DFT results

According to r2SCAN, V$_{5}$As$_{3}$ in No. 140 has an electronic DOS at the Fermi energy of 0.65 per eV per atom.